We ran r2SCAN+U on perovskite MnCaO3 (space group Pnma) and found that its free path beyond which half of the heat is carried at 300 K by the Boltzmann equation in r2SCAN+U is 40.5 nm and its share of the heat-carrying phonons' scattering that is by four-phonon collisions at 300 K by the Boltzmann equation in r2SCAN+U is 7.0 %.

When MnFeSiO4 (space group Pnma) is calculated with r2SCAN+U, the free path beyond which half of the heat is carried at 300 K by the Boltzmann equation in r2SCAN+U is 16.1 nm and the share of the heat-carrying phonons' scattering that is by four-phonon collisions at 300 K by the Boltzmann equation in r2SCAN+U is 10.4 %.

When CuBaAs2O7 (space group P2_1/c) is calculated with r2SCAN+U, the free path beyond which half of the heat is carried at 300 K by the Boltzmann equation in r2SCAN+U is 30.0 nm and the share of the heat-carrying phonons' scattering that is by four-phonon collisions at 300 K by the Boltzmann equation in r2SCAN+U is 8.0 %.

When CrCu6O8 (space group Fm-3m) is calculated with r2SCAN+U, the free path beyond which half of the heat is carried at 300 K by the Boltzmann equation in r2SCAN+U is 75.6 nm and the share of the heat-carrying phonons' scattering that is by four-phonon collisions at 300 K by the Boltzmann equation in r2SCAN+U is 3.8 %.